C5GeSi5Sn (space group Pm, monoclinic); PBE; volume of the unit cell (Z = 1): 155.6 Å³
intermetallic WVPd4 (space group P4/mmm, tetragonal); SOGGA; volume of the unit cell: 85.22 Å³; number of atoms in the cell: 6
K3AgBr4 (potassium silver bromide) (space group Pm-3m, cubic); optB86b-vdW; volume of the unit cell (8 atoms): 254.6 Å³
Na5In4I9 (sodium indium iodide) (space group I4/mmm, tetragonal); r2SCAN+rVV10; volume of the unit cell (Z = 2): 1323 Å³
InGeTe (space group R-3m); r2SCAN; volume of the unit cell (hexagonal axes): 580.7 Å³; number of formula units Z: 6; volume per atom: 32.26 Å³
ZnY2SnN4 (zinc yttrium tin nitride) (space group I-42m, tetragonal); SevenNet-0 (machine-learned potential); volume of the unit cell: 262.2 Å³; number of formula units Z: 2
SrPd2Au4 (space group I4/mmm); r2SCAN+SOC; volume of the unit cell: 266.6 Å³; number of atoms in the cell: 14
In3AlAs4 (indium aluminum arsenide) (space group Cm, monoclinic); PET-MAD-S 1.6+D3(BJ) (machine-learned potential); volume of the unit cell (16 atoms): 424.3 Å³
AgBPb (space group P6_3/mmc, hexagonal); LDA; volume of the unit cell (Z = 2): 110.2 Å³
PdTe2 (palladium telluride) (space group Pnnm, orthorhombic); PET-OMat-S (machine-learned potential); volume of the unit cell (6 atoms): 156.7 Å³
HgCdS2 (space group I-42d); r2SCAN+rVV10; volume of the unit cell: 405.0 Å³; number of atoms in the cell: 16
AlBiFe2O6 (space group R3); PET-OMat-S (machine-learned potential); volume of the unit cell (hexagonal axes, 30 atoms): 343.3 Å³; volume per atom: 11.44 Å³
YInN2 (yttrium indium nitride) (space group R-3m, rhombohedral); PET-OMat-S+D3(BJ) (machine-learned potential); volume of the unit cell (hexagonal axes): 325.0 Å³; number of atoms in the cell: 24; volume per atom: 13.54 Å³
La2RhAl4Ge2 (lanthanum rhodium aluminum germanide) (space group I4/mmm, tetragonal); r2SCAN; volume of the unit cell (Z = 2): 376.0 Å³
ZnSnS3 (zinc tin sulfide) (space group R-3, rhombohedral); HSE06; volume of the unit cell (hexagonal axes, Z = 6): 694.3 Å³
C8H4N2 (space group P2_1/c, monoclinic); r2SCAN+D3(BJ); volume of the unit cell: 306.7 Å³; number of atoms in the cell: 28; volume per atom: 10.95 Å³
LaMnRuP2 (space group F222); PBEsol; volume of the unit cell: 967.3 Å³; number of atoms in the cell: 60
LaSc2Ga2N5 (space group R-3m); PET-OMAD-S (machine-learned potential); volume of the unit cell (hexagonal axes, Z = 3): 347.7 Å³
L12 Al3Y (space group Pm-3m, cubic); r2SCAN; volume of the unit cell: 76.44 Å³; number of formula units Z: 1
YAl4N5 (yttrium aluminum nitride) (space group Immm, orthorhombic); SevenNet-l3i5+D3(BJ) (machine-learned potential); volume of the unit cell: 191.9 Å³; number of atoms in the cell: 20
rock salt GeSe; PBE; volume of the unit cell: 180.7 Å³; number of formula units Z: 4
intermetallic Mg2Pt (space group P6_222, hexagonal); MACE-MPA-0 (machine-learned potential); volume of the unit cell: 344.5 Å³; number of atoms in the cell: 18
CsRbSnI6 (space group P42/mmc); LDA; volume of the unit cell: 725.1 Å³; number of formula units Z: 2; volume per atom: 40.28 Å³
intermetallic LiCuAg3Zn4 (space group Imm2, orthorhombic); PBEsol; volume of the unit cell (Z = 2): 258.3 Å³